## C10H12As2O4 [P-1, triclinic]
r2SCAN+D3(BJ) results
remark: doubtful
harmonic average of the effective mass of holes over crystal directions: 3.709 m₀

## InAsS3Se [P1, triclinic]
r2SCAN meta-GGA results
harmonic average of the effective mass of holes over crystal directions: 0.921 m₀
modulus of rigidity (Hill average): 10.70 GPa
polycrystalline Young's modulus (Hill): 26.96 GPa
polycrystalline Poisson's ratio ν (Hill average): 0.260
longitudinal sound velocity v_l (polycrystalline): 2.984 km/s

## alpha-tin monoselenide [Pnma, orthorhombic], strained +1.12% in shear between [010] and [001]
rev-vdW-DF2 results
harmonic average of the effective mass of holes over crystal directions: 0.266 m₀
strain energy E_s: 0.398 meV atom⁻¹
shear stress σ_s: 0.416 GPa
lab value: unstrained SnSe (orthorhombic, distorted NaCl, Pnma): hole mass 0.15 m_e

## BaSrNb4O12 (SBN50) [P2/m, monoclinic], (100)-plane biaxial strain: +2.4%
GGA-PBEsol results
remark: doubtful
harmonic average of the effective mass of holes over crystal directions: 1.720 m₀

## NaLiTe [P4/nmm, tetragonal]
GGA-PBEsol results
remark: doubtful
harmonic average of the effective mass of holes over crystal directions: 0.460 m₀

## Li2MoSe4 [Fd-3m]
TASK results
harmonic average of the effective mass of holes over crystal directions: 0.477 m₀

## Hf2Sn3S6Se4 [P3m1, trigonal], under an applied pressure of 3 GPa
SCAN+rVV10 results
harmonic average of the effective mass of holes over crystal directions: 0.336 m₀

## Al2CS [I-42d]
r2SCAN meta-GGA results
remark: doubtful
harmonic average of the effective mass of holes over crystal directions: 0.520 m₀

## CsK2P [Fm-3m]
PBEsol+D3(BJ)-ATM results
harmonic average of the effective mass of holes over crystal directions: 0.813 m₀
modulus of rigidity (Hill average): 12.24 GPa
polycrystalline Young's modulus (Hill): 30.74 GPa
c11: 32.26 GPa
c12: 15.40 GPa

## NaKTa2S4 [P-3m1, trigonal]
GGA-PBEsol results
harmonic average of the effective mass of holes over crystal directions: 0.523 m₀
modulus of rigidity (Hill average): 54.02 GPa
polycrystalline Young's modulus (Hill): 133.5 GPa
c11: 170.7 GPa
c12: 51.47 GPa

## Be2Si2PSb3 [C2]
GGA-PBEsol results
harmonic average of the effective mass of holes over crystal directions: 0.214 m₀
modulus of rigidity (Hill average): 46.68 GPa
polycrystalline Young's modulus (Hill): 114.4 GPa
polycrystalline Poisson's ratio ν (Hill average): 0.225
longitudinal sound velocity v_l (polycrystalline): 5.441 km/s

## alpha-tungsten hexachloride, strained +4.5% in shear between [1-100] and [11-20]
HSE06+D3 results
remark: doubtful
harmonic average of the effective mass of holes over crystal directions: 3.454 m₀